Computed values

With r2SCAN, we obtain for AlTi$_2$O$_5$ (001) in Cmcm (half a layer of AlO termination above O) an Al surface-atom displacement along the outward normal, referenced to the slab center of -0.26 angstrom and an O surface-atom displacement along the outward normal, referenced to the slab center of 0.02 angstrom.